Simulation summary

formula & symmetry & system & functional & remark & result \\
\hline
CaZn2P2 & P-3m1 & - & DFT-r2SCAN & - & m_h* (ab plane) 0.31 mₑ; hole effective mass along c 0.66 mₑ \\
BiAlCa2O6 & R3 & - & MACE-MPA-0 (machine-learned potential) & - & bulk modulus B 115 GPa \\
Zr3S5Te & P3m1 & +3% uniaxial strain along [11-20] & rVV10 & without LO-TO splitting & ω_max(Γ) 314 1/cm \\
BiPd2 & Cmcm & - & DFT-r2SCAN & - & Fermi-level DOS projected onto Pd 4d orbitals (per eV per Pd atom) 0.34; Fermi-level DOS projected onto Bi 6s orbitals (per eV per Bi atom) 0.098; Fermi-level DOS projected onto Bi 6p orbitals (per eV per Bi atom) 0.52 \\
SnPb2CdTe4 & P2/m & at the lattice parameters of MgPb2SnTe4 & DFT-HSE06 & - & theoretical electronic band gap 0.0 eV \\
RhPd3Ca4F16 & P-1 & - & DFT-HSE06 & - & largest site-resolved magnetic moment 0.51 Bohr magnetons; J_s 0.00 T; energy change from FM to the most stable non-FM ordering -109 meV per magnetic atom \\
AlCuCa & P-62m & - & OFR2 & - & average DOS within approximately ±0.2 eV of the Fermi level 0.547 states/eV per atom \\
Rh2YCa & P4/mmm & neutral vacancy on the calcium sublattice, supercell of 32 atoms & DFT-r2SCAN & - & average DOS within approximately ±0.4 eV of the Fermi level 0.459 states/eV per atom \\